DFT results

At the r²SCAN+rVV10 level, Sr2PtAs3 (Fmmm) shows a unit cell volume (Z = 8) of 1176 Å³. At the r²SCAN+rVV10 level, K2S4Si (#12) shows a unit cell volume (Z = 4) of 725.8 Å³. According to MACE-MPA-0 (machine-learned potential), HgK2O2 (#139) has a unit cell volume (Z = 2) of 227.4 Å³. At the DFT (LDA) level, As2Ga2Hg (#65) shows a unit cell volume (Z = 2) of 196.7 Å³ and a volume per atom of 19.67 Å³. At the DFT-PBEsol level, B3Ca4LiN6 (#229) shows a unit cell volume (28 atoms) of 349.7 Å³. According to DFT-PBEsol, Cd4HgS4Te (#8) has a unit cell volume (20 atoms) of 531.1 Å³. According to optB88-vdW, BeCd3S2Te2 (R3m) has a unit cell volume (hexagonal axes) of 656.2 Å³, a number of formula units Z of 3 and a volume per atom of 27.34 Å³. According to EAM (force field), Co3Ni3Pt2 (#99) has a unit cell volume of 93.17 Å³ and a number of atoms in the cell of 8. At the r²SCAN+U+rVV10 level, CuO3Si (#83) shows a unit cell volume (20 atoms) of 281.2 Å³. According to DFT (r2SCAN), HfMg2Zn3 (#123) has a unit cell volume of 103.8 Å³, a number of atoms in the cell of 6 and a volume per atom of 17.29 Å³. According to DFT (r2SCAN), GeO6SiSn (#3) has a unit cell volume of 155.2 Å³, a number of formula units Z of 1 and a volume per atom of 17.24 Å³. According to DFT (r2SCAN), Ba2O9Re2 (#62) has a unit cell volume (52 atoms) of 873.6 Å³. According to HSE06+D3, CaZn2As2 (P-3m1) has a unit cell volume of 99.65 Å³, a number of formula units Z of 1 and a volume per atom of 19.93 Å³. At the r²SCAN+rVV10 level, CdMgS2 (#92) shows a unit cell volume of 396.3 Å³ and a number of formula units Z of 4. According to DFT (r2SCAN), Mn3Ni2Si (#227) has a unit cell volume of 1217 Å³ and a number of atoms in the cell of 96. According to SevenNet-l3i5 (machine-learned potential), YRu2Si2 (I4/mmm) has a unit cell volume of 168.4 Å³, a number of formula units Z of 2 and a volume per atom of 16.84 Å³. At the DFT-PBEsol level, Ga2SSeTe (#8) shows a unit cell volume of 256.6 Å³ and a number of formula units Z of 2. At the vdW-DF3-opt2 level, Bi3Li4 (#123) shows a unit cell volume (Z = 1) of 165.3 Å³ and a volume per atom of 23.61 Å³. At the DFT-PBEsol level, Fe3RuZn4 (#123) shows a unit cell volume (8 atoms) of 99.09 Å³ and a volume per atom of 12.39 Å³. According to r²SCAN+rVV10, MgPd2V4 (#139) has a unit cell volume (14 atoms) of 199.9 Å³. According to hybrid DFT (HSE06), In3Ir6S4Sb (#10) has a unit cell volume of 250.0 Å³ and a number of formula units Z of 1. According to optB88-vdW, Ge3Pt4Si (#6) has a unit cell volume of 135.7 Å³, a number of atoms in the cell of 8 and a volume per atom of 16.96 Å³. According to PET-OMAD-S (machine-learned potential), zero-dimensional perovskite Cs4I6Pb has a unit cell volume (hexagonal axes) of 3258 Å³ and a number of formula units Z of 6. According to hybrid DFT (HSE06), Bi2Ca3Ge3O12 (#11) has a unit cell volume of 605.6 Å³ and a number of atoms in the cell of 40. At the DFT (r2SCAN) level, Cl2Cs2ORb2 (#139) shows a unit cell volume of 511.6 Å³ and a number of formula units Z of 2. According to DFT (r2SCAN), In2N4ScY (#111) has a unit cell volume (8 atoms) of 127.4 Å³. At the r²SCAN+rVV10 level, Cl4MgY (#164) shows a unit cell volume of 284.6 Å³ and a number of atoms in the cell of 12. According to DFT (r2SCAN), NaCl-type LaP has a unit cell volume of 223.9 Å³ and a number of formula units Z of 4. At the DFT (r2SCAN) level, AlW (#227) shows a unit cell volume of 240.6 Å³ and a number of formula units Z of 8. At the MACE-MPA-0 (machine-learned potential) level, AgK5O2Pd (#123) shows a unit cell volume (Z = 1) of 273.3 Å³ and a volume per atom of 30.37 Å³. According to PET-MAD-S 1.6+D3(BJ) (machine-learned potential), BiSbTe3 (#11) has a unit cell volume (10 atoms) of 340.6 Å³. According to DFT (r2SCAN), Na2SbSn2 (#2) has a unit cell volume (10 atoms) of 327.2 Å³.